formula, symmetry, functional, result
C4H4AgN3O2, Pca21, r2SCAN+rVV10, hole effective mass along a 13 m0; hole effective mass along the b axis 28 m0
GaTi4C3 MAX phase, -, r²SCAN, volume 11.9 Å³ per atom